compound  system  method  remark  average phonon energy for hole capture in charge state -1 [meV]
alpha-Ge  Sr_Ge  r2SCAN with HSE06 band edges  further charges may be stable  16